Task: estimate the r2SCAN meta-GGA result for GdAu2(SO4)4 (space group C2/m).
Answer: absolute value of eQV_zz/h at the sulfur nucleus 4.64 MHz and maximum sulfur nuclear quadrupole resonance (NQR) frequency 2.38 MHz

Q: What does r²SCAN+rVV10 give for C8HCsN4O2 (space group P-1)?
A: The energy separation between the two highest valence bands is 0.01 eV.

Task: estimate the DFT (PBEsol) result for the (30-31) surface of ThAl3 (space group P63/mmc).
Answer: surface energy γ 1.4 J/m²

Q: What does HSE06 hybrid DFT give for Si substituting for Bi in LaPd6Bi (space group P4/mmm) (1 in 4)?
A: The substitutional energy is 0.0 eV.

Q: What does r²SCAN+rVV10 give for K4SI2 (space group I4/mmm)?
A: The effective mass of conduction electrons within the a–b plane is 0.39 m_0 and the conduction-band effective mass along c is 0.46 m_0.

Task: estimate the DFT (PBEsol) result for RuCoNiAl3 (space group P4mm) (under biaxial strain of -2% in the (001) plane).
Answer: electrical resistivity at 300 K 9 μΩ cm

Q: What does DFT (PBEsol) give for MoWPt4Si6 (space group Pm)?
A: The atomic volume is 15 Å3/atom.

Q: What does r²SCAN+rVV10 give for Y8PTe4Se3 (space group R-3m)?
A: The ħω_p is 2.91 eV, the Fermi velocity vF (rms) is 4.68 ×10⁵ m/s, the interconnect figure of merit ρλ is 29.7 ×10⁻¹⁶ Ω m², the lowest Drude plasma frequency is 2.16 eV, the maximum plasma energy ħω_p is 3.23 eV and the best-axis ρλ is 25.0 ×10⁻¹⁶ Ω m².

Task: estimate the r2SCAN meta-GGA result for Rb2Li2HfS4 (space group C2/m).
Answer: principal EFG component Vzz at the Rb site -4.18 ×10²¹ V/m², Rb quadrupolar asymmetry parameter ηQ 0.19, absolute value of eQV_zz/h at the rubidium nucleus 13.5 MHz, maximum rubidium nuclear quadrupole resonance (NQR) frequency 6.79 MHz, principal EFG component Vzz at the Li site -0.047 ×10²¹ V/m² and Li quadrupolar asymmetry parameter ηQ 0.24

Task: estimate the r2SCAN meta-GGA result for Ba2AuSi3 (space group Fddd).
Answer: mean Bader effective charge QB of Ba 1.26 e, mean Bader effective charge QB of Au -1.09 e and mean Bader effective charge QB of Si -0.47 e

Q: What does DFT (PBEsol) give for YIn2AlN4 (space group I-4)?
A: The atomic volume is 15 Å3/atom.

Q: What does PET-MAD-S 1.6 (machine-learned potential) give for ZrNbGaC (space group P-6m2)?
A: The modulus of rigidity (Hill average) is 93.02 GPa, the Young's modulus (Voigt–Reuss–Hill average) is 231.1 GPa, the stiffness matrix element C11 is 267.0 GPa, the stiffness matrix element C12 is 80.11 GPa, the stiffness matrix element C13 is 102.9 GPa and the stiffness matrix element C33 is 239.2 GPa.